DFT results

compound & space group & theory & In 5p orbital occupancy per atom & DOS-weighted average of E − E$_{F}$ over occupied In 5p states [eV] \\
\hline
Ba3Ag2In3 & Cmcm & r²SCAN & 2.8 & -1.41 \\